Calculated properties

Sc4Hf3Zr2 [P3m1] / r²SCAN / distance to the convex hull: 55 meV atom⁻¹ / cohesion energy: 5.13 eV per atom / Fermi-level density of states: 0.80 per eV per atom / Sommerfeld constant without mass enhancement: 17.01 mJ/(mol K²) / mass per unit volume: 7.00 g/cm3 / spin-orbit-corrected formation energy per atom: 0.039 eV per atom
Sc3ZrCu2 [P4mm] / r²SCAN / distance to the convex hull: 79 meV atom⁻¹ / cohesion energy: 4.38 eV per atom / Fermi-level density of states: 0.98 per eV per atom / Sommerfeld constant without mass enhancement: 13.92 mJ/(mol K²) / mass per unit volume: 5.01 g/cm3
La2Pt4ZnSb3 [P-4m2] / r²SCAN / distance to the convex hull: 33 meV atom⁻¹ / cohesion energy: 4.96 eV per atom / Fermi-level density of states: 0.43 per eV per atom / Sommerfeld constant without mass enhancement: 10.2 mJ/(mol K²) / mass per unit volume: 11.27 g/cm3 / spin-orbit-corrected formation energy per atom: -0.966 eV per atom
Ga1 Zn2 [Cmcm] / r²SCAN / distance to the convex hull: 95 meV atom⁻¹ / cohesion energy: 1.83 eV per atom / Fermi-level density of states: 0.27 per eV per atom / Sommerfeld constant without mass enhancement: 1.92 mJ/(mol K²) / mass per unit volume: 7.04 g/cm3
As2 La1 Ni1 [Cmcm] / r²SCAN / distance to the convex hull: 56 meV atom⁻¹ / cohesion energy: 4.59 eV per atom / Fermi-level density of states: 0.45 per eV per atom / Sommerfeld constant without mass enhancement: 4.24 mJ/(mol K²) / mass per unit volume: 7.31 g/cm3
Cu1 Ni2 Sr1 [R-3m] / r²SCAN / distance to the convex hull: 25 meV atom⁻¹ / cohesion energy: 3.77 eV per atom / Fermi-level density of states: 0.73 per eV per atom / Sommerfeld constant without mass enhancement: 6.84 mJ/(mol K²) / mass per unit volume: 6.00 g/cm3
Ca1 Ga2 Rh4 Si1 [R-3m] / r²SCAN / distance to the convex hull: 105 meV atom⁻¹ / cohesion energy: 4.99 eV per atom / Fermi-level density of states: 0.29 per eV per atom / Sommerfeld constant without mass enhancement: 5.52 mJ/(mol K²) / mass per unit volume: 8.36 g/cm3
Co1 O10 Pa4 [I4/m] / r²SCAN+U / distance to the convex hull: 90 meV atom⁻¹ / Fermi-level density of states: 0.45 per eV per atom / Sommerfeld constant without mass enhancement: 15.8 mJ/(mol K²) / mass per unit volume: 9.85 g/cm3 / spin-orbit-corrected formation energy per atom: -3.624 eV per atom